When amorphous Ge16As9P7Se68 is calculated with r2SCAN+rVV10 (remark: a learned potential made the glass; its conductivities tend to be high), the Cahill-Pohl minimum thermal conductivity at 300 K is 0.26 W/(m K), the Cahill-Pohl minimum thermal conductivity at high temperature is 0.27 W/(m K), the longitudinal speed of sound is 2.23 km/s and the transverse speed of sound is 1.21 km/s. We ran HSE06 hybrid DFT on Ag9Ir13S24 (P-31m) and found that its theoretical band gap with spin-orbit coupling is 1.79 eV, its density is 8.02 g/cm³ and its energy above competing phases is 36 meV/atom.